| formula | space group | theory | result |
|---|---|---|---|
| (211)-oriented tetragonal Ir8Co surface | I4/mmm, #139 | r²SCAN | surface energy 2.78 J/m² |
| rhombohedral In2MgSr4 | R-3m, #166 | r²SCAN | energy of formation -0.34 eV per atom |
| cubic InAu2 | Fd-3m, #227 | TPSS | energy of formation -0.05 eV per atom |
| monoclinic silver diphosphide | P2_1/c, #14 | r²SCAN | elastic constant (C11) 116 GPa; elastic constant (C12) 53.8 GPa; elastic constant (C13) 60.2 GPa; elastic constant (C22) 111 GPa; elastic constant (C23) 48.6 GPa; elastic constant (C33) 106 GPa |